DFT results

compound, space group, functional, remark, result
AlAu6Se2, C2, r2SCAN meta-GGA, -, net magnetic moment 0.00 μB per formula unit
Y2GaAl5, P4/mmm, DFT (PBEsol), -, magnetic moment per formula unit 0.00 μB
AgCs4Sb2Cl12, R-3m, r2SCAN+rVV10, -, total spin moment 0.00 μB per formula unit
PtVS3Te, P3m1, PBEsol+SOC, another spin order may be lower, magnetic moment per formula unit 1.15 μB
OsLi, P4/nmm, DFT (PBE), -, magnetic moment 0.00 μB per formula unit
NiSrSi3, I4mm, r2SCAN meta-GGA, -, total spin moment per formula unit 0.00 μB
L10 PdMn, P4/mmm, DFT (PBEsol), not the ground state, total magnetic moment 4.45 μB/formula unit
VLiF6, C2/m, r2SCAN meta-GGA, -, total spin moment per formula unit 0.00 μB